* Sc4Nb2Sn3C3 in C2/c: DFT (r2SCAN) ωp 3.34 eV, square root of the mean-square Fermi velocity 4.53 ×10⁵ m/s, product of electrical resistivity ρ and carrier mean free path λ 21.9 ×10⁻¹⁶ Ω m², lowest Drude plasma frequency 2.03 eV, plasma frequency along the direction where it is highest 3.84 eV, ρλ product along the best axis 17.3 ×10⁻¹⁶ Ω m²
* In3GaSn3 in P-1: DFT (r2SCAN) ωp 6.72 eV, square root of the mean-square Fermi velocity 9.89 ×10⁵ m/s, product of electrical resistivity ρ and carrier mean free path λ 11.7 ×10⁻¹⁶ Ω m², lowest Drude plasma frequency 6.36 eV, plasma frequency along the direction where it is highest 7.06 eV, ρλ product along the best axis 10.8 ×10⁻¹⁶ Ω m²
* Ca3Ga2Si3 in Cmcm: DFT (r2SCAN) ωp 2.83 eV, square root of the mean-square Fermi velocity 3.99 ×10⁵ m/s, product of electrical resistivity ρ and carrier mean free path λ 26.7 ×10⁻¹⁶ Ω m², lowest Drude plasma frequency 2.17 eV, plasma frequency along the direction where it is highest 3.49 eV, ρλ product along the best axis 17.9 ×10⁻¹⁶ Ω m²
* Pd4Au3Zn2 in C2/m: DFT (r2SCAN) ωp 5.85 eV, square root of the mean-square Fermi velocity 8.73 ×10⁵ m/s, product of electrical resistivity ρ and carrier mean free path λ 13.1 ×10⁻¹⁶ Ω m², lowest Drude plasma frequency 5.03 eV, plasma frequency along the direction where it is highest 6.85 eV, ρλ product along the best axis 9.93 ×10⁻¹⁶ Ω m²
* Ba2ZnAl2 in Immm: DFT (r2SCAN) ωp 3.06 eV, square root of the mean-square Fermi velocity 4.49 ×10⁵ m/s, product of electrical resistivity ρ and carrier mean free path λ 25.4 ×10⁻¹⁶ Ω m², lowest Drude plasma frequency 1.10 eV, plasma frequency along the direction where it is highest 4.26 eV, ρλ product along the best axis 14.8 ×10⁻¹⁶ Ω m²
* Eu2Ni12P7 in P-6: DFT (r2SCAN) ωp 2.14 eV, square root of the mean-square Fermi velocity 1.72 ×10⁵ m/s, product of electrical resistivity ρ and carrier mean free path λ 20.5 ×10⁻¹⁶ Ω m², lowest Drude plasma frequency 1.51 eV, plasma frequency along the direction where it is highest 3.03 eV, ρλ product along the best axis 11.1 ×10⁻¹⁶ Ω m²
* NbCu2Zn in P4/mmm: DFT (r2SCAN) ωp 7.32 eV, square root of the mean-square Fermi velocity 6.83 ×10⁵ m/s, product of electrical resistivity ρ and carrier mean free path λ 6.76 ×10⁻¹⁶ Ω m², lowest Drude plasma frequency 5.47 eV, plasma frequency along the direction where it is highest 8.10 eV, ρλ product along the best axis 5.62 ×10⁻¹⁶ Ω m²
* Mn6FeIr in P4/mmm: DFT (r2SCAN) ωp 3.11 eV, square root of the mean-square Fermi velocity 3.52 ×10⁵ m/s, product of electrical resistivity ρ and carrier mean free path λ 19.8 ×10⁻¹⁶ Ω m², lowest Drude plasma frequency 3.06 eV, plasma frequency along the direction where it is highest 3.13 eV, ρλ product along the best axis 19.4 ×10⁻¹⁶ Ω m²